Simulation summary

Crystal & Space group & Theory & Result \\
\hline
Sc6PtCu5 & Cmmm & r²SCAN & Bader volume averaged over Sc sites 11.3 Å³; Bader volume averaged over Pt sites 28.6 Å³; Bader volume averaged over Cu sites 21.7 Å³ \\
Sr2Zn4AlGe3 & P-4m2 & r²SCAN & Bader volume averaged over Sr sites 18.8 Å³; Bader volume averaged over Zn sites 18.0 Å³; Bader volume averaged over Al sites 16.8 Å³; Bader volume averaged over Ge sites 24.9 Å³ \\
Ca3Pd5Zn6 & Pmmn & r²SCAN & Bader volume averaged over Ca sites 13.4 Å³; Bader volume averaged over Pd sites 23.1 Å³; Bader volume averaged over Zn sites 16.1 Å³ \\
CsZnGaAs2 & C2/m & r2SCAN+rVV10 & Bader volume averaged over Cs sites 38.9 Å³; Bader volume averaged over Zn sites 15.0 Å³; Bader volume averaged over Ga sites 17.2 Å³; Bader volume averaged over As sites 32.9 Å³ \\
GaSnBiTe & R3m & r2SCAN+rVV10 & Bader volume averaged over Ga sites 21.1 Å³; Bader volume averaged over Sn sites 31.6 Å³; Bader volume averaged over Bi sites 39.8 Å³; Bader volume averaged over Te sites 43.4 Å³ \\
GdPd3As2 & C2/m & r²SCAN & Bader volume averaged over Gd sites 17.6 Å³; Bader volume averaged over Pd sites 17.6 Å³; Bader volume averaged over As sites 18.4 Å³ \\
ScCoSb & P-62m & r²SCAN & Bader volume averaged over Sc sites 11.4 Å³; Bader volume averaged over Co sites 15.7 Å³; Bader volume averaged over Sb sites 26.7 Å³ \\
Ag3HgVO4 & P1 & r2SCAN+U & Bader volume averaged over Ag sites 18.5 Å³; Bader volume averaged over Hg sites 21.4 Å³; Bader volume averaged over V sites 7.4 Å³; Bader volume averaged over O sites 13.5 Å³ \\